Computed values

Formula, Space group, Functional, Result, expt.
C7H11MnN5O7, P-1, r2SCAN+rVV10, energy above hull 108 meV/atom; cohesive energy 4.78 eV/atom; density 1.90 g/cm³, -
AlGa2LaS6, C2/c, r2SCAN meta-GGA, energy above hull 93 meV/atom; cohesive energy 4.37 eV/atom; density 3.51 g/cm³, -
Ce3Li4Se8Y, R-3m, r2SCAN meta-GGA, energy above hull 7 meV/atom; cohesive energy 4.59 eV/atom; density 4.87 g/cm³, -
alpha-Na3PS4, -, r2SCAN meta-GGA, energy above hull 0.0 meV/atom; cohesive energy 3.36 eV/atom; density 2.22 g/cm³, "Na3PS4 (cubic, I-43m): density 2.2 g/cm³ (approximate value)"
C11H19NO6, P-1, r2SCAN+rVV10, energy above hull 96 meV/atom; cohesive energy 4.58 eV/atom; density 1.48 g/cm³, -
CaCuScTe3, P21/m, r2SCAN+rVV10, energy above hull 10 meV/atom; cohesive energy 4.26 eV/atom; density 5.47 g/cm³; formation energy with spin-orbit coupling -1.240 eV/atom, -
Br3CoH4N, P-1, r2SCAN+U+rVV10, energy above hull 10 meV/atom; density 3.63 g/cm³, -
F4Rn, P21/c, r2SCAN+rVV10, energy above hull 0.0 meV/atom; cohesive energy 1.79 eV/atom; density 6.17 g/cm³; formation energy with spin-orbit coupling -1.188 eV/atom, -
CoNa2S2, Ibam, r2SCAN meta-GGA, energy above hull 1 meV/atom; cohesive energy 3.54 eV/atom; density 2.78 g/cm³, -
C32H26N2O12, P-1, r2SCAN+rVV10, energy above hull 208 meV/atom; cohesive energy 5.23 eV/atom; density 1.61 g/cm³, -
Ga5O14SiY3, P3, r2SCAN meta-GGA, energy above hull 56 meV/atom; cohesive energy 5.88 eV/atom; density 5.27 g/cm³, -
C32H36AsClNO4Rh, P1, r2SCAN+rVV10, energy above hull 195 meV/atom; cohesive energy 4.85 eV/atom; density 1.65 g/cm³, -
AcHLiN, P4/nmm, r2SCAN meta-GGA, energy above hull 0.0 meV/atom; cohesive energy 3.97 eV/atom; density 7.17 g/cm³; formation energy with spin-orbit coupling -0.916 eV/atom, -
K5PPo, P4/mmm, r2SCAN+rVV10, energy above hull 0.0 meV/atom; cohesive energy 2.19 eV/atom; density 2.75 g/cm³; formation energy with spin-orbit coupling -0.644 eV/atom, -
CeClNbO4, C2/m, r2SCAN meta-GGA, energy above hull 60 meV/atom; cohesive energy 6.28 eV/atom; density 4.39 g/cm³, -
BiCe3Cl4O4, Pmm2, r2SCAN+U, energy above hull 0.0 meV/atom; density 6.04 g/cm³, -
AcO5Pu, Immm, r2SCAN meta-GGA, energy above hull 41 meV/atom; cohesive energy 5.89 eV/atom; density 7.32 g/cm³; formation energy with spin-orbit coupling -2.978 eV/atom, -
CaO7P2Zn, P21/c, r2SCAN meta-GGA, energy above hull 0.0 meV/atom; cohesive energy 5.35 eV/atom; density 3.52 g/cm³, -
BrNTl, P21/c, r2SCAN+rVV10, energy above hull 60 meV/atom; cohesive energy 3.47 eV/atom; density 5.03 g/cm³; formation energy with spin-orbit coupling -0.537 eV/atom, -
C2CoN7Sr6, P21212, r2SCAN meta-GGA, energy above hull 0.0 meV/atom; cohesive energy 4.88 eV/atom; density 4.23 g/cm³, -
K2SrCl4, Pbam, r2SCAN+rVV10, energy above hull 18 meV/atom; cohesive energy 3.85 eV/atom; density 2.38 g/cm³, -
Gd2O5Re, P4/n, r2SCAN meta-GGA, energy above hull 0.0 meV/atom; cohesive energy 6.74 eV/atom; density 9.18 g/cm³; formation energy with spin-orbit coupling -3.009 eV/atom, -
alluaudite-like In2Na3O12P3, -, r2SCAN meta-GGA, energy above hull 0.0 meV/atom; cohesive energy 4.97 eV/atom; density 4.04 g/cm³, "density 4.048 g/cm³ (monoclinic, X-ray density)"
Ag2RhS6V2, P-1, r2SCAN meta-GGA, energy above hull 21 meV/atom; cohesive energy 4.22 eV/atom; density 4.64 g/cm³, -
Gd2NaO6Ru, P21/c, r2SCAN meta-GGA, energy above hull 0.0 meV/atom; cohesive energy 5.85 eV/atom; density 7.17 g/cm³, -
Cs4O5Ru, C2, r2SCAN meta-GGA, energy above hull 0.0 meV/atom; cohesive energy 3.77 eV/atom; density 5.04 g/cm³, -
RbYHgO3, P21/m, r2SCAN meta-GGA, energy above hull 23 meV/atom; cohesive energy 4.46 eV/atom; density 6.03 g/cm³; formation energy with spin-orbit coupling -2.157 eV/atom, -
Fr2KGa9, I-4m2, r2SCAN meta-GGA, energy above hull 0.0 meV/atom; density 5.96 g/cm³; formation energy with spin-orbit coupling -0.191 eV/atom, -
LaO7YZr2, Imma, r2SCAN meta-GGA, energy above hull 32 meV/atom; cohesive energy 7.36 eV/atom; density 5.73 g/cm³, -
AcCeLi2Te4, P2/m, r2SCAN+rVV10, energy above hull 43 meV/atom; cohesive energy 4.22 eV/atom; density 5.74 g/cm³; formation energy with spin-orbit coupling -1.536 eV/atom, -
CoK4Mo4O15, P-1, r2SCAN+U, energy above hull 0.0 meV/atom; density 3.72 g/cm³, -
RbNaCd3S4, Cm, r2SCAN+rVV10, energy above hull 32 meV/atom; cohesive energy 3.00 eV/atom; density 4.02 g/cm³, -